DFT results

| compound | space group | theory | result |
|---|---|---|---|
| SnO2 | #82 | MACE-MPA-0 (machine-learned potential) | volume of the unit cell 588.1 Å³; number of formula units Z 8 |
| Hf2WC3 | #139 | WC | unit-cell volume (Z = 2) 138.5 Å³; volume per atom 11.54 Å³ |
| wurtzite CdSe | - | BLYP | volume of the unit cell 125.5 Å³; number of formula units Z 2; volume per atom 31.39 Å³ |
| Cd3HgTe4 | #42 | PBEsol | volume of the unit cell 1098 Å³; number of formula units Z 4 |
| MnVWO6 | #2 | r2SCAN+U | unit-cell volume 202.5 Å³; number of formula units Z 2 |
| ordered GaP0.6Sb0.4 | #160 | PBEsol | cell volume V (hexagonal axes) 699.8 Å³; number of atoms in the cell 30 |
| Re2IrB6 | #63 | r2SCAN | conventional cell volume 327.2 Å³; number of atoms in the cell 36 |
| Rb2MnCl6 | #225 | r2SCAN | volume of the conventional unit cell (36 atoms) 972.0 Å³ |
| Ag3BiTe4 | R3m | r2SCAN+rVV10 | unit cell volume (hexagonal axes) 745.0 Å³; number of formula units Z 3; volume per atom 31.04 Å³ |
| Ag3Al5 | #38 | EAM (force field) | unit cell volume 266.7 Å³; number of formula units Z 2 |
| SrCaSn2O6 | #38 | PBEsol | cell volume V 253.2 Å³; number of formula units Z 2 |
| MgTiS3 | #148 | PET-OMAD-S (machine-learned potential) | unit cell volume (hexagonal axes, 30 atoms) 560.8 Å³ |
| Sr7Mn4GeSb4O24 | #1 | r2SCAN | conventional cell volume 501.2 Å³; number of atoms in the cell 40 |
| BaCaBeN2 | #63 | r2SCAN | volume of the unit cell (20 atoms) 352.7 Å³ |
| Sr2SnS4 | Ama2 | r2SCAN+rVV10 | volume of the unit cell (Z = 4) 748.4 Å³; volume per atom 26.73 Å³ |
| Li3IrMn2O6 | C2/m | PBE+U | unit-cell volume 235.2 Å³; number of atoms in the cell 24; volume per atom 9.800 Å³ |
| VCu | P4/mmm | r2SCAN | volume of the unit cell 24.61 Å³; number of atoms in the cell 2 |
| BaH2CdO2Cl2 | P3m1 | r2SCAN | unit-cell volume (8 atoms) 144.0 Å³; volume per atom 18.00 Å³ |
| Ca2AgOsO6 | #146 | r2SCAN | cell volume (hexagonal axes) 402.0 Å³; number of formula units Z 3; volume per atom 13.40 Å³ |
| BaCdSe2 | Pnma | r2SCAN+rVV10 | unit cell volume 473.9 Å³; number of atoms in the cell 16 |
| PbHfO3 | Ima2 | PBEsol | unit cell volume 298.3 Å³; number of atoms in the cell 20 |
| bismuthinite (Bi2S3) | #62 | revPBE+D3 | unit-cell volume 472.8 Å³; number of atoms in the cell 20 |
| InCrS3 | P21/m | r2SCAN+rVV10 | unit cell volume 200.7 Å³; number of formula units Z 2 |
| Cu2GeSe3 | C2 | r2SCAN | volume of the conventional unit cell (Z = 6) 785.5 Å³ |